First-principles data

| Formula | Space group | Case | Method | Result |
|---|---|---|---|---|
| IrCo2Al3 | P4/mmm | Mn substituting for Ir, 1 in 4 | HSE03 | density of states within about 0.4 eV of the Fermi level 0.292 states/eV per atom; spin polarisation near the Fermi level -7.35 %; net spin moment of the cell 9.375 μB; largest spin moment on one atom 3.876 μB |
| rhombohedral HgInAsSe | #160 | C(As) center, at the defect's most favorable μ limit | r2SCAN+rVV10 with HSE06 band edges | formation energy with Fermi level in mid gap 3.59 eV |
| orthorhombic BaAgIn4 intermetallic | #63 | - | r2SCAN | phonon-limited resistivity at 300 K along the best direction in r2SCAN, with any correction for spin-orbit coupling 31.10 μΩ cm |
| (10-10)-oriented hexagonal Hf2AsP surface | #194 | - | r2SCAN | adsorption energy of whole NH3 in r2SCAN -1.31 eV |